DFT results

| Crystal | Space group | Case | Theory | Remark | Result |
|---|---|---|---|---|---|
| C16H14Br2S2 | P1 | - | r2SCAN+rVV10 | - | electron effective mass 2.40 m0 |
| La4PdS7 | C2/m | - | DFT-r2SCAN | - | stiffness coefficient c44 38.9 GPa; stiffness coefficient c55 22.9 GPa; stiffness coefficient c66 20.7 GPa; stiffness coefficient c15 21.8 GPa; stiffness coefficient c25 -5.9 GPa; stiffness coefficient c35 -7.2 GPa |
| CsNaO | P4/nmm | - | r2SCAN+rVV10 | - | effective mass of conduction electrons within the a–b plane 0.38 m0; electron mass parallel to the c-axis 0.36 m0 |
| Tm2O2Se | P-3m1 | - | DFT-r2SCAN | - | Vzz at the O nucleus -2.02 ×10²¹ V/m²; EFG asymmetry parameter η at the O site 0.00; magnitude of e²qQ/h at the O site 1.25 MHz; highest nuclear quadrupole resonance frequency of oxygen 0.375 MHz; Vzz at the Se nucleus 7.09 ×10²¹ V/m²; EFG asymmetry parameter η at the Se site 0.00 |
| In4Al4P3As5 | Cm | - | DFT-r2SCAN | - | lowest optical-branch frequency at the BZ center (negative for an imaginary mode) 46.28 cm⁻¹ |
| NbMo2Se4S2 | R3m | - | r2SCAN+rVV10 | - | V/N 20.3 Å³ per atom |
| ZrAuGe2 | P4/nmm | - | DFT-HSE06 | - | V/N 18.0 Å³ per atom |
| AlGe | Pbca | - | DFT-HSE06 | - | theoretical direct gap Eg^dir 1.10 eV |
| ZnAl10O16 | R3m | Zn vacancy | DFT-HSE06 | - | charge-state transition level (-/2-) referenced to the VBM 1.83 eV; charge-state transition level (-/2-) under the CBM 4.58 eV |
| β-Al2TiO5 | - | +2.4% [010] uniaxial strain | DFT-PBEsol | without LO-TO splitting | maximum zone-center phonon frequency (no LO-TO splitting) 847 cm⁻¹ |
| Sc(BF4)3 | P6_3/m | - | DFT-r2SCAN | - | G-modulus 19.3 GPa; Young's modulus (Y) 48.1 GPa; ν 0.25; ρ 2.86 g/cc; bulk modulus −V(∂P/∂V) 21.8 GPa; universal anisotropy index A^U 3.3 |
| BaGaGe | P6_3/mmc | - | DFT-r2SCAN | - | Vzz at the Ga nucleus -0.36 ×10²¹ V/m²; EFG asymmetry parameter η at the Ga site 0.00; magnitude of e²qQ/h at the Ga site 1.50 MHz; highest nuclear quadrupole resonance frequency of gallium 0.752 MHz; Vzz at the Ge nucleus -4.60 ×10²¹ V/m²; EFG asymmetry parameter η at the Ge site 0.00 |